DFT results

Within r²SCAN, V$_4$N (Pm$\bar{3}$m) (-0.5% biaxial strain parallel to (110)) is found to have a cell volume per atom of 12.0 Å3/atom.

The (100) surface of NbV6Mo2 (C2/m) (9.1 Å film) was studied in HISS, where its calculated electronic band gap equals 0.00 eV.

Experimentally, AlP (F-43m) has a band gap of 2.52 eV (0 K, indirect). 2H-AlP was studied in HSE, where its calculated electronic band gap equals 2.66 eV.

Within r²SCAN-L, Mn$_2$RhB$_2$ (Cmmm) (+1.5% shear deformation between [010] and [001]) is found to have an electronic density of states near the Fermi level (within about 0.2 eV) of 0.467 states/eV per atom, a spin polarization near the Fermi level of -5.97 % and a max. atomic spin moment m$_s$ of 2.868 μB.

Au$_2$Ge$_2$BiSb (Pm) (-0.5% [001] uniaxial strain) was studied in TM, where its electronic density of states near the Fermi level (within about 0.2 eV) equals 0.450 states/eV per atom.

Tm$_\text{Li}$ in Li$_5$TaO$_5$ (C2/m) (Wyckoff site 4i, x = 0.29, y = 0, z = 0.15) was studied in r²SCAN with HSE06 band edges (remark: further charges may be stable), where its ZPL for capture of a valence-band hole (initial charge state +1) equals 4.39 eV, its relaxation energy E$_{rel}$ (hole capture, initial charge +1) equals 1.20 eV, its average phonon energy for hole capture in charge state +1 equals 65 meV, its HR factor S, lower limit (h⁺ capture, charge state +1) equals 18.3 and its photoluminescence peak energy for radiative recombination of a valence-band hole with the defect in charge state +1 equals 3.19 eV.

AgCu$_2$VSe$_4$ (P$\bar{4}$2m) (absolute temperature 300 K) was studied in r²SCAN, where its κ$_L$,a equals 4.0 W m⁻¹ K⁻¹, its κ$_L$ along b equals 4.0 W m⁻¹ K⁻¹ and its c-axis phonon thermal conductivity k$_{ph}$ equals 2.7 W m⁻¹ K⁻¹.

Within r²SCAN, MgWO$_4$ (P2/c) is found to have a principal component of the electric field gradient at the magnesium site of 0.43 ×10²¹ V/m², a η$_Q$(Mg) of 0.22, a Mg NQCC (absolute value) of 2.07 MHz, a highest ν$_{NQR}$(Mg) of 0.616 MHz, a principal component of the electric field gradient at the tungsten site of 22.8 ×10²¹ V/m² and a η$_Q$(W) of 0.41.

Within r²SCAN, KFeVS$_3$ (P2$_1$/m) is found to have a m*$_{DOS}$ (electrons) of 7.6 m_0, an effective density of states for electrons at T = 300 K of 5.3e+20 per cm³, an energy separation to the next conduction band of the same spin of 0.00 eV, an effective mass of holes of 2.2 m_0, a DOS effective mass m*$_{DOS}$ (holes) of 3.6 m_0 and a valence-band effective DOS at 300 K of 1.7e+20 per cm³.

Within r²SCAN+rVV10, BaAgS5 (C2/c) is found to have a wavelength of the reflectance dip of 680 nm and a reflectivity at the dip of 13 %.

Within HSE, KCeGeSe$_4$ (P2$_1$) is found to have an ion-clamped dielectric constant of 5.26, an optical refractive index of 2.29, a birefringence of 0.323, an optical reflectivity at photon energies below E$_g$ of 0.154 and an optical polarizability of 28.6 Å³ per formula unit.

C$_\text{O}$ in AlGeO$_3$ (P$\bar{3}$1m) was studied in HSE, where its (0/-) CTL above the VBM equals 3.15 eV, its (0/-) CTL below the CBM equals 1.89 eV, its (-/2-) CTL above the VBM equals 4.07 eV and its (-/2-) CTL below the CBM equals 0.97 eV.

Within r²SCAN, ScMg$_2$Zn$_3$ (P$\bar{3}$m1) is found to have a ⟨V$_{Bader}$⟩(Sc) of 12.2 Å3, a ⟨V$_{Bader}$⟩(Mg) of 6.3 Å3 and a ⟨V$_{Bader}$⟩(Zn) of 26.6 Å3.

HfTi$_4$Mn (C2/m) was studied in r²SCAN, where its principal component of the electric field gradient at the hafnium site equals 15.1 ×10²¹ V/m², its η$_Q$(Hf) equals 0.63, its Hf NQCC (absolute value) equals 1231 MHz, its highest ν$_{NQR}$(Hf) equals 253 MHz, its principal component of the electric field gradient at the manganese site equals 2.81 ×10²¹ V/m² and its η$_Q$(Mn) equals 0.60.

Within r²SCAN, Sc$_5$Sn$_3$Se (P6$_3$/mcm) (remark: metallic, and in good metals electrons carry most of the heat) is found to have a bulk modulus divided by modulus of rigidity of 1.40, a speed of longitudinal sound waves of 5.33 km s⁻¹, a transverse wave speed c$_T$ of 3.22 km s⁻¹, a Debye velocity of 3.56 km s⁻¹, a θ$_D$ of 376 K and a minimal lattice thermal conductivity (k$_{min}$) of 0.82 W m⁻¹ K⁻¹.

Within r²SCAN, Ir$_2$S$_3$ (R$\bar{3}$c) is found to have a ⟨q$_{Bader}$⟩(Ir) of 0.60 e and a ⟨q$_{Bader}$⟩(S) of -0.40 e.

Within r²SCAN+rVV10, C$_{14}$H$_{28}$N$_{12}$O$_{10}$ (P$\bar{1}$) is found to have a 2p-projected electron count per N site in the occupied bands of 4.0 and a centroid of the occupied N 2p PDOS (E$_{VBM}$ = 0) of -4.62 eV.

Within r²SCAN+rVV10, BiGaSe3 (Ama2) is found to have a Ga NQCC (absolute value) of 23.7 MHz and a highest ν$_{NQR}$(Ga) of 12.0 MHz.

Ba$_4$Pb$_2$BiAsSb$_2$ (Pm) was studied in PET-MAD-S 1.6 (machine-learned potential), where its heat of formation equals -0.93 eV/atom.

AgV$_2$S$_4$ (C2/m) was studied in r²SCAN, where its magnetic polarization J equals 0.27 T and its spin polarization at the Fermi level equals 100 %.

Within r²SCAN, the (111) facet of CuMnCr$_4$Se$_8$ (F$\bar{4}$3m) (terminated by Cr over Cu) is found to have a work function φ of 3.98 eV.

K5AgP2 (P63/mmc) was studied in r²SCAN+rVV10, where its in-plane electron effective mass m*$_{ab}$ equals 0.34 m_0 and its electron effective mass along c equals 0.21 m_0.

Ca$_2$SnS (R$\bar{3}$m) was studied in r²SCAN+rVV10 (remark: metallic, and in good metals electrons carry most of the heat), where its bulk modulus divided by modulus of rigidity equals 1.61, its speed of longitudinal sound waves equals 4.97 km s⁻¹, its transverse wave speed c$_T$ equals 2.90 km s⁻¹, its Debye velocity equals 3.21 km s⁻¹, its θ$_D$ equals 320 K and its minimal lattice thermal conductivity (k$_{min}$) equals 0.67 W m⁻¹ K⁻¹.

Within GW (G₀W₀@r²SCAN), Ca$_2$BeN$_2$ (I4/mmm) is found to have a calculated electronic band gap of 2.39 eV.